Within DFT-r2SCAN, Ni3Sn4 with 3 of 9 Ni atoms replaced by Zn and 2 of 12 Sn atoms by Bi (remark: it fails the test of stability) is found to have a volume change on formation from the elements of -9.32 %, a formation energy of -0.0863 eV/atom and an energy relative to the lowest-energy decomposition products of 0.0904 eV/atom.
Within PBEsol+DMFT, Cu1 Ti3 (space group No. 71) is found to have a Sommerfeld constant of 18.912 mJ/(mol K²).
Ti2RhPd (space group I4/mmm) was studied in DFT-r2SCAN, where its distance to the convex hull equals 43 meV per atom, its cohesion energy equals 5.38 eV/atom, its electronic density of states at the Fermi level N(EF) equals 0.87 per eV per atom, its bare Sommerfeld coefficient equals 8.24 mJ/(mol K²) and its ρ_calc equals 8.40 g/cm^3.
Mg1 Pd2 Sc3 (space group No. 123) was studied in DFT-r2SCAN, where its distance to the convex hull equals 26 meV per atom, its cohesion energy equals 4.28 eV/atom, its electronic density of states at the Fermi level N(EF) equals 0.63 per eV per atom, its bare Sommerfeld coefficient equals 8.94 mJ/(mol K²) and its ρ_calc equals 5.27 g/cm^3.